F on O's site in TiSn2O4 [P42/mbc] (site 8h at 0.1 0.62 0, in the growth that favours it most) was studied in r²SCAN with HSE06 band edges, where its defect formation energy at the valence band maximum (q = +1) equals -0.81 eV and its defect formation energy at the valence band maximum (q = 0) equals 0.59 eV.
A monovacancy in tellurium [R-3, No. 148] (in the growth that favours it most) was studied in r²SCAN+rVV10 with HSE06 band edges, where its defect formation energy at the valence band maximum (q = 0) equals 0.82 eV and its defect formation energy at the valence band maximum (q = -2) equals 1.48 eV.
Within r²SCAN with HSE06 band edges, an interstitial aluminum atom in cubic yttrium(III) oxide (in the growth that favours it most) (remark: further charges may be stable) is found to have a defect formation energy at the valence band maximum (q = +3) of -8.89 eV.
Within r²SCAN with HSE06 band edges, europium substituting for mercury in Cu2HgS2SiTe2 [C2, No. 5] (in the growth that favours it most) is found to have a defect formation energy at the valence band maximum (q = +1) of 0.83 eV, a defect formation energy at the valence band maximum (q = 0) of 0.70 eV and a defect formation energy at the valence band maximum (q = -1) of 2.36 eV.
Within r²SCAN with HSE06 band edges, a substitutional oxygen atom in c-elemental silicon (in the growth that favours it most) (remark: further charges may be stable) is found to have a defect formation energy at the valence band maximum (q = -1) of 4.82 eV and a defect formation energy at the valence band maximum (q = -2) of 6.12 eV.
Within r²SCAN+rVV10 with HSE06 band edges, a cadmium vacancy defect in AgCdCuGeSe4 [I-4, No. 82] (in the growth that favours it most) (remark: further charges may be stable) is found to have a defect formation energy at the valence band maximum (q = 0) of 1.85 eV, a defect formation energy at the valence band maximum (q = -1) of 1.90 eV and a defect formation energy at the valence band maximum (q = -2) of 2.10 eV.
Within r²SCAN with HSE06 band edges, antimony on the sodium site in Na3O3Sb [I-43m, No. 217] (in the growth that favours it most) is found to have a defect formation energy at the valence band maximum (q = +3) of -0.57 eV, a defect formation energy at the valence band maximum (q = +2) of -0.89 eV, a defect formation energy at the valence band maximum (q = +1) of 0.24 eV, a defect formation energy at the valence band maximum (q = 0) of 2.28 eV and a defect formation energy at the valence band maximum (q = -1) of 5.42 eV.
Within r²SCAN+rVV10 with HSE06 band edges, lanthanum substituting for barium in BaCaMgPSb [Cmc21, No. 36] (in the growth that favours it most) is found to have a defect formation energy at the valence band maximum (q = +1) of -0.44 eV and a defect formation energy at the valence band maximum (q = 0) of 0.84 eV.
Zn on Sn's site in BaZnSnS4 [Fdd2] (site 16b at 0.07 0.38 0.29, in the growth that favours it most) was studied in r²SCAN+rVV10 with HSE06 band edges (remark: further charges may be stable), where its defect formation energy at the valence band maximum (q = +3) equals 1.11 eV, its defect formation energy at the valence band maximum (q = +2) equals 0.82 eV, its defect formation energy at the valence band maximum (q = +1) equals 1.38 eV, its defect formation energy at the valence band maximum (q = 0) equals 1.86 eV, its defect formation energy at the valence band maximum (q = -1) equals 3.21 eV and its defect formation energy at the valence band maximum (q = -2) equals 5.07 eV.
Within r²SCAN+rVV10 with HSE06 band edges, terbium substituting for copper in stannite Cu2SiTe4Zn (in the growth that favours it most) (remark: further charges may be stable) is found to have a defect formation energy at the valence band maximum (q = +2) of 2.04 eV, a defect formation energy at the valence band maximum (q = +1) of 2.50 eV and a defect formation energy at the valence band maximum (q = 0) of 3.06 eV.
A calcium vacancy defect in ordered CaSe0.2S0.8 [C2/m, No. 12] (site 2a at 0 0 0, in the growth that favours it most) was studied in r²SCAN with HSE06 band edges, where its defect formation energy at the valence band maximum (q = +2) equals 2.42 eV, its defect formation energy at the valence band maximum (q = -1) equals 3.61 eV and its defect formation energy at the valence band maximum (q = -2) equals 4.30 eV.
Within r²SCAN with HSE06 band edges, tin substituting for bismuth in monoclinic Ba2BiO6Ta (in the growth that favours it most) (remark: The perfect crystal gains by a distortion that a defect or a carrier set off in another calculation, so it is probably unstable at 0 K, and these numbers are for the undistorted form) is found to have a defect formation energy at the valence band maximum (q = +1) of -1.24 eV and a defect formation energy at the valence band maximum (q = -1) of 3.86 eV.
Within r²SCAN with HSE06 band edges, interstitial Sr in beta-Sr2SiO4 [P21/c] (in the growth that favours it most) (remark: further charges may be stable) is found to have a defect formation energy at the valence band maximum (q = +2) of -3.72 eV, a defect formation energy at the valence band maximum (q = +1) of 1.51 eV and a defect formation energy at the valence band maximum (q = 0) of 7.26 eV.
Magnesium substituting for gallium in Ga4O9Sr3 [P-1, No. 2] (site 2i at 0.39 0.17 0.8, in the growth that favours it most) was studied in r²SCAN with HSE06 band edges, where its defect formation energy at the valence band maximum (q = +1) equals 1.41 eV, its defect formation energy at the valence band maximum (q = 0) equals 1.37 eV and its defect formation energy at the valence band maximum (q = -1) equals 2.90 eV.
An interstitial hydrogen atom in thallium bismuth ditelluride [R-3m, No. 166] (in the growth that favours it most) was studied in r²SCAN+rVV10 with HSE06 band edges, where its defect formation energy at the valence band maximum (q = +1) equals 1.34 eV and its defect formation energy at the valence band maximum (q = -1) equals 2.34 eV.
Oxygen on the arsenic site in ZrCuSiAs-type AsLaOZn (in the growth that favours it most) was studied in r²SCAN with HSE06 band edges, where its defect formation energy at the valence band maximum (q = +1) equals 1.01 eV and its defect formation energy at the valence band maximum (q = -1) equals 2.58 eV.